Computed values

When RhSi (P213) is measured, the formation enthalpy is -122.17 kJ/mol, or -0.63312 eV/atom. Within r2SCAN+rVV10, monoclinic rhodium silicide in P21/c is found to have an E_form of -0.8 eV atom⁻¹. orthorhombic ZnCdAt4 in P2221 was studied in HSE06, where its calculated min. direct gap equals 2.580 eV. Within r2SCAN, cubic RhPdP in F-43m is found to have a N_4d(EF) of Rh in states/(eV·Rh atom) of 0.63, a N_4d(EF) of Pd in states/(eV·Pd atom) of 0.38 and a N_3p(EF) of P in states/(eV·P atom) of 0.42. O on N's site in amorphous AlN (mean over sites) was studied in r2SCAN (remark: the same calculation in HSE06 failed its lab check in oxides; a learned potential made the glass), where its donor level (+/0) above Ev equals 2.29 eV, its acceptor level (0/-) above Ev equals 2.32 eV and its transition level (+/-) above Ev equals 2.30 eV. the (110) monoclinic Au4Ag3Sn2 surface in C2/m (7.7 Å thick) was studied in r2SCAN, where its surface energy per unit area equals 0.7 J/m^2. tetragonal MgPd4Zn5 in P4/mmm was studied in r2SCAN, where its real part ε1 of the complex permittivity for 633 nm light equals -14 and its imaginary part of the dielectric function at 633 nm equals 12. Within r2SCAN, the (100) surface of Na3In2(PO4)3 in C2/c (ending in O over O and Na3P and, on the other side, ending in O over 2 O) is found to have a mean surface excess energy per unit area of 0.77 J/m^2, an occupied surface-state energy relative to the VBM of 0.87 eV, an unoccupied surface-state position below the conduction band edge of 0.65 eV and an average tensile surface stress (τ11 + τ22)/2 of 1.2 N/m. tetragonal MnRuZn2 in I4/mmm was studied in r2SCAN, where its real part ε1 of the complex permittivity for 633 nm light equals 8.3 and its imaginary part of the dielectric function at 633 nm equals 20.